Ta8Co3Ni in P422 was studied in EAM (force field), where its volume of the conventional unit cell (Z = 1) equals 187.9 Å³ and its volume per atom equals 15.66 Å³.
BaAs2Bi in C2/m was studied in r2SCAN, where its volume of the conventional unit cell (Z = 4) equals 509.3 Å³.